First-principles data

Calculations on Ba4Pt2Au (space group I-42d) with DFT-r2SCAN yield a Re ε_r at 633 nm wavelength of -5.2 and an imaginary part of the dielectric constant at a wavelength of 633 nm of 6.3.

With DFT-r2SCAN, we obtain for inverse Heusler Fe₂NiSi an imaginary part of the dielectric constant at a wavelength of 633 nm of 20.

Calculations on Mo₂RhIr₅ (space group Amm2) with DFT-r2SCAN yield a Re ε_r at 633 nm wavelength of 12 and an imaginary part of the dielectric constant at a wavelength of 633 nm of 43.

Calculations on Y2IrZn (space group P21/m) with DFT-r2SCAN yield a Re ε_r at 633 nm wavelength of -3.1 and an imaginary part of the dielectric constant at a wavelength of 633 nm of 14.

Calculations on MgCu7 (space group Fm-3m) with DFT-r2SCAN yield a Re ε_r at 633 nm wavelength of -12 and an imaginary part of the dielectric constant at a wavelength of 633 nm of 6.0.

With DFT-r2SCAN, we obtain for L21 Pd₂HfIn a Re ε_r at 633 nm wavelength of -3.2 and an imaginary part of the dielectric constant at a wavelength of 633 nm of 7.7.

With DFT-r2SCAN, we obtain for HfTaSb (space group I4/mmm) a Re ε_r at 633 nm wavelength of 5.5 and an imaginary part of the dielectric constant at a wavelength of 633 nm of 19.

Calculations on CoNi₂Sb₆ (space group P3̄1m) with DFT-r2SCAN yield a Re ε_r at 633 nm wavelength of 2.4 and an imaginary part of the dielectric constant at a wavelength of 633 nm of 50.